Calculated properties

At the r2SCAN level, MnAu5 in Pmmn shows a magnetic moment of 0.00 μ_B/atom. At the rev-vdW-DF2 level, an atomically thin sheet of kermesite (antimony oxysulfide) (2 layers thick) shows a cleavage energy E_cl of 0.43 J/m2.